DFT results

compound, space group, functional, remark, formation energy [eV per atom], experiment
tetragonal K2ZnP2O7, P4_2/mnm, r2SCAN, -, -2.39, -
cubic CaLa3Sb4, Pm-3m, r2SCAN+rVV10, -, -1.34, -
Pd5CdAs, P4/mmm, MS-PBEl, -, -0.41, -
hexagonal LiPtH, P-6m2, r2SCAN+rVV10, -, -0.29, -
ZrPt5P, P4/mmm, r2SCAN, -, -0.85, -
Sc4ON3, Pm-3m, r2SCAN, -, -2.50, -
triclinic C6H12N2O8, P-1, r2SCAN+D3(BJ), -, -0.77, -
trigonal Ni5AuIn9, P31m, PET-OMat-S (machine-learned potential), -, -0.15, -
triclinic C14H18N2O4, P-1, r2SCAN+rVV10, -, -0.29, -
NaFeGaH6, P312, r2SCAN, -, -0.07, -
monoclinic ordered Cs0.5K0.5LiSnS2, Cm, PBEsol, -, -0.98, -
tetragonal Sr2Rh4InAs3, P-4m2, r2SCAN, -, -0.78, -
monoclinic Cu3PtZn, C2/c, PBEsol, -, -0.18, -
rutile MgF2, P4_2/mnm, revPBE, -, -3.40, formation enthalpy -1124 kJ/mol (rutile)
orthorhombic AgSbS2, Pnma, PBEsol, -, -0.21, "AgSbS2 (phase not stated): formation enthalpy -103 kJ/mol (298 K, EMF)"
Mg2Zn2HfSnO8, C2/m, r2SCAN, -, -2.50, -
trigonal RbK2In3O6, P-3m1, r2SCAN, -, -1.79, -
tetragonal La2SnO, P4/nmm, r2SCAN, -, -2.08, -
K5AmO6, C2/m, r2SCAN, -, -1.85, -
orthorhombic MgLaPtIn3, Pmma, vdW-DF-C09, doubtful: it includes the strain energy of another functional's geometry, -0.59, -
BaOs2P2, I4/mmm, r2SCAN, -, -0.81, -
cubic V6PdGa, Pm-3, RPA@PBEsol, doubtful: it includes the strain energy of another functional's geometry, -0.20, -
BaRhPt2Ga4, R-3m, r2SCAN, -, -0.72, -
monoclinic AlTaO4, C2/m, r2SCAN, -, -3.20, -